{"formula": "TiTaNbMo3", "sg": "Cmm2, #35", "xc": "r2SCAN", "resistivity at 300 K [μΩ cm]": 15.2}
{"formula": "Al2Ti2O7", "sg": "C2/m, #12", "xc": "r2SCAN50", "calculated band gap [eV]": 8.16}
{"formula": "CaAg2ZrF8", "sg": "Pmmm, #47", "xc": "r2SCAN", "mean Bader charge (Ag) [e]": 0.82, "mean Bader charge (Ca) [e]": 1.71, "mean Bader charge (Zr) [e]": 2.90, "mean Bader charge (F) [e]": -0.78}
{"formula": "Na3Fe5O9", "sg": "C2/c", "xc": "r2SCAN+U", "energy of formation [eV per atom]": -1.76}
{"formula": "antiperovskite Dy3AlC", "case": "electrons", "xc": "r2SCAN+SOC", "remark": "The undoped crystal's own electrons and holes change the coefficient by 10 μV/K or more up to 10²⁰ per cm³ at 300 K, up to 10²⁰ at 600 K and up to 10²¹ at 900 K, and the second set's often at heavier doping and lower temperature too. Those values hang on the overlap, and on giving electrons and holes the same relaxation time. r2SCAN can close a real gap. In the DFT code and without spin-orbit coupling, HSE06 gives these bands no gap", "Seebeck coefficient at 900 K (doping 1e+18 per cm³) [μV/K]": -18, "Seebeck coefficient at 900 K (doping 1e+19 per cm³) [μV/K]": -19, "Seebeck coefficient at 900 K (doping 1e+20 per cm³) [μV/K]": -32, "Seebeck coefficient at 900 K (doping 1e+21 per cm³) [μV/K]": -86}
{"formula": "glassy hafnium lanthanum tantalum oxide (La/(Hf+La+Ta) = 0.05, Ta/(Hf+La+Ta) = 0.05)", "xc": "r2SCAN+rVV10", "remark": "a learned potential made the glass; this method failed its lab check; its conductivities tend to be low", "Allen-Feldman thermal conductivity at 300 K [W/(m K)]": 0.825, "thermal diffusivity at 300 K [mm²/s]": 0.333}
{"formula": "YCoAl5", "sg": "P4/mmm, #123", "xc": "HSE06", "elastic constant C33 [GPa]": 219.4, "elastic constant C44 [GPa]": 71.91, "Poisson's ratio (Hill average)": 0.188, "longitudinal speed of sound in a polycrystal [km/s]": 7.210, "transverse speed of sound in a polycrystal [km/s]": 4.471, "elastic Debye temperature [K]": 571.2}
{"formula": "CaFeOS", "sg": "P63mc, #186", "xc": "r2SCAN", "largest spin moment within a sphere [μB]": 2.95, "best other order less best altermagnet [meV per magnetic atom]": -184}